Calculated properties

Q: What does r2SCAN give for Ca$_3$Au$_4$Sn [R-3m, rhombohedral]?
A: The R(450 nm) is 62 %, the R(550 nm) is 67 %, the R(633 nm) is 66 % and the R(650 nm) is 65 %.

Task: estimate the r2SCAN result for Ta$_2$Pd$_3$Pt$_4$ [C2/m, monoclinic].
Answer: Ta-5d N(E$_F$) per eV per Ta atom 0.70, Pd-4d N(E$_F$) per eV per Pd atom 0.28 and Pt-5d N(E$_F$) per eV per Pt atom 0.31

Task: estimate the PET-OMat-S (machine-learned potential) result for Sn substituting for Si in Ca2Pt6Si3 [P31m] (1 in 9).
Answer: substitution energy E$_{sub}$ 1.05 eV

Task: estimate the r²SCAN with HSE06 band edges result for a Pd antisite on the Cu site (Pd$_\text{Cu}$) in roterbärite (BiCuPdSe$_3$) (optimal growth conditions for forming the defect).
Answer: E$_{form}$ at the VBM (q = +3) 0.72 eV, E$_{form}$ at the VBM (q = +2) 0.82 eV, E$_{form}$ at the VBM (q = +1) 0.38 eV, E$_{form}$ at the VBM (q = 0) 0.82 eV and E$_{form}$ at the VBM (q = -1) 1.42 eV